Computed values

With hybrid DFT (HSE06), we obtain for Cd3ZnSe4 (space group P-43m) a Δn at 193 nm (HSE06 bands) of 0.000 and a HSE06 refractive index at 193 nm of 2.58.